First-principles data

Compound  Symmetry  System  Theory  Calculated E_g [eV]
Na3In(PO4)2  P21/c  -  HSE  5.50
tetragonal Br2CuH4O4Pb2  P4mm, tetragonal  lattice fixed to that of H4Pb2CuO4Cl2  HSE  2.96